DFT results

Compound & Space group & Case & Theory & Result \\
\hline
LiAlTe2O8 & C2/m, No. 12 & - & r2SCAN+D3(BJ) & lowest optical phonon frequency at Γ (imaginary shown as negative) 103.4 cm-1; direction-averaged optical dielectric constant 3.453; static refractive index n(0) averaged over directions 1.858 \\
Na3TaS2Se2 & Fmm2, No. 42 & - & DFT-PBEsol & lowest optical phonon frequency at Γ (imaginary shown as negative) 60.11 cm-1; direction-averaged optical dielectric constant 5.400; static refractive index n(0) averaged over directions 2.324 \\
LaInGa & P3m1, No. 156 & - & DFT-PBEsol & lowest optical phonon frequency at Γ (imaginary shown as negative) 65.87 cm-1 \\
RaSrSTe & R3m, No. 160 & - & DFT-PBEsol & lowest optical phonon frequency at Γ (imaginary shown as negative) 68.00 cm-1; direction-averaged optical dielectric constant 5.692; static refractive index n(0) averaged over directions 2.386; optical anisotropy Δn (ne − no) -0.003 \\
Cu4S3O & I-42m & at 2.5 GPa & DFT-PBEsol & lowest optical phonon frequency at Γ (imaginary shown as negative) 84.38 cm-1 \\
HgBe3S2Se2 & Pmm2, No. 25 & +1.6% biaxial strain parallel to (001), zero out-of-plane strain & DFT-PBEsol & lowest optical phonon frequency at Γ (imaginary shown as negative) 35.74 cm-1; direction-averaged optical dielectric constant 6.987; static refractive index n(0) averaged over directions 2.643 \\
HfSnS4 & Cmmm & - & DFT-PBEsol & lowest optical phonon frequency at Γ (imaginary shown as negative) -68.09 cm-1 \\
PbSi5C4Ge2 & P3m1, No. 156 & - & DFT (r2SCAN) & lowest optical phonon frequency at Γ (imaginary shown as negative) 47.19 cm-1 \\